Simulation summary

## BaSr2CaSe4 (P2/m, no. 10), at a temperature of 300 K
r2SCAN+rVV10 results
frequency at 50% cumulative lattice thermal conductivity: 51 cm⁻¹
frequency at 90% cumulative lattice thermal conductivity: 101 cm⁻¹